GaSTe (space group P2_1/c) was studied in GGA-PBEsol, where its E_form equals -0.38 eV/atom.

Within r2SCAN meta-GGA, a neutral O-site vacancy in Nb4O11Sr (space group P6_322) (4f site at (1/3, 2/3, 0.03), O-rich limit) is found to have an E_f (unrelaxed) of 5.39 eV and a change in total magnetic moment of 0.0 Bohr magnetons.

Within r2SCAN meta-GGA, MgTa2O6 (space group Pbcn) is found to have an E_form of -3.15 eV/atom.

Within r2SCAN meta-GGA, HfMo5V4 (space group P4/mmm) is found to have a ratio of absorption cross-section to particle volume for a small sphere suspended in water at wavelengths of 400 to 700 nm of 11 μm²/μm³ and a ratio of absorption cross-section to particle volume for a small sphere suspended in water at wavelengths of 700 to 1350 nm of 3.9 μm²/μm³.

ScZrTi2P2 (space group I4mm) was studied in r2SCAN meta-GGA, where its V/N equals 16.6 Å³/atom.

Within r2SCAN+U, H4Mn5O12V2 (space group C2/m) is found to have an energy above the ground-state hull of 0.0 meV/atom and a volumetric mass density of 3.89 g/cm3. In experiments on it, the density is 3.92 g/cm³ (reppiaite, measured specific gravity).

Within optB86b-vdW, As2Sb4Se3 (space group C2/m) is found to have an E_form of -0.09 eV/atom.

The (21-31) surface of Ag6VF12 (space group R-3) was studied in r2SCAN meta-GGA, where its surface energy γ equals 0.29 J m⁻².

Within r2SCAN+rVV10, the hexagonal Li3P(0001)/monoclinic BiVO4(010) interface is found to have a work of interfacial separation of 0.908 J m⁻², a closest atomic contact across the interface of 1.88 Å and a potential step due to the interface dipole of -1.99 eV.

BGaNP (space group P3m1) (pressure: 4 GPa) was studied in SevenNet-0 (machine-learned potential), where its V/N equals 12.0 Å³/atom.

An In-site vacancy next to O substituting for P in zinc-blende InP was studied in HSE06 hybrid DFT (remark: O_P–v_In can rearrange into a lower defect), where its trap level Et − Ev (0/1-) equals 0.36 eV, its trap depth Ec − Et (0/1-) equals 1.00 eV, its trap level Et − Ev (1-/2-) equals 0.69 eV and its trap depth Ec − Et (1-/2-) equals 0.66 eV.

Nb2O6Pb (space group Pmma) was studied in r2SCAN meta-GGA, where its volumetric mass density equals 6.316 g/cm3, its mean NN distance equals 2.027 Å, its unit cell dimension a equals 10.37 Å, its lattice constant b equals 3.880 Å and its c lattice constant equals 6.392 Å. Experiment gives Nb2O6Pb (phase not stated) a density of 6.6 g/cm³ (298 K).

Within AMSET (on r2SCAN's bands), InLu3O6 (space group Ia-3) (wavelength: 193, thickness: 1200, diameter: 40, bias: 3, gap: HSE06, bands: semilocal) is found to have a μe in the photodiode of 172.3 cm²/(V s) and a hole drift mobility in the photodiode of 11.1 cm²/(V s).

Within r2SCAN+D3(BJ), Cu2O4S2Sb2Y (space group I4/mmm) is found to have an electronic DOS in a window of about ±0.4 eV centered on the Fermi energy of 0.285 states/eV per atom.

Within r2SCAN+rVV10 shifted to the HSE06 gap, AgBrCl6Mo (space group P1) is found to have a refractive index extrapolated to infinite wavelength of 3.30, an electronic part of the relative permittivity (εel) of 10.9, a double refraction at long wavelengths of 0.776, an optical anisotropy Δn (589 nm) of 2.379 and a direct absorption edge (α = 1 μm⁻¹) of 0.90 eV.

Within r2SCAN meta-GGA, AgNi2Y6 (space group Immm) is found to have a D(EF) of 1.06 per eV per atom.

CsF8Hg2Na (space group P-1) was studied in HSE06 hybrid DFT, where its largest magnitude of the magnetisation integrated over one Hg-centred atomic sphere equals 0.35 Bohr magnetons and its largest magnitude of the magnetisation integrated over one F-centred atomic sphere equals 0.18 Bohr magnetons.

LiCeZnAs2 (space group P3m1) was studied in r2SCAN meta-GGA, where its energy above the ground-state hull equals 16 meV/atom, its cohesive energy per atom equals 3.61 eV/atom and its volumetric mass density equals 5.55 g/cm3.

Ca-terminated CaZrO3(010) with a Tl(0001) overlayer was studied in r2SCAN+rVV10, where its interface distance d_int equals 2.77 Å.

BaCaO9P2V (space group P2_1/c) was studied in r2SCAN+U, where its stiffness matrix element C11 equals 132 GPa, its stiffness matrix element C12 equals 55.9 GPa, its stiffness matrix element C13 equals 68.7 GPa, its stiffness matrix element C22 equals 152 GPa, its stiffness matrix element C23 equals 66.1 GPa and its stiffness matrix element C33 equals 127 GPa.

Within r2SCAN with spin–orbit coupling, CB electrons in P-AuBr is found to have a Seebeck coefficient α for a doping density of 1e+18/cm³ at 900 K of -704 μV/K, a Seebeck coefficient α for a doping density of 1e+19/cm³ at 900 K of -507 μV/K, a Seebeck coefficient α for a doping density of 1e+20/cm³ at 900 K of -319 μV/K and a Seebeck coefficient α for a doping density of 1e+21/cm³ at 900 K of -161 μV/K.

Within r2SCAN+rVV10, amorphous Ge2Sb2Te5 (remark: a learned potential made the glass; this method failed its lab check; its conductivities tend to be low) is found to have a thermal conductivity at 600 K from Allen-Feldman theory of 0.161 W/mK.

FNa3O10P2Ti2 (space group Fmm2) was studied in r2SCAN meta-GGA, where its Vzz at the F nucleus equals 5.79 ×10²¹ V/m² and its fluorine electric field gradient (EFG) asymmetry parameter equals 0.28.

Au6Cu2Sn (space group C2/m) was studied in r2SCAN meta-GGA, where its calculated band gap Eg equals 0.00 eV.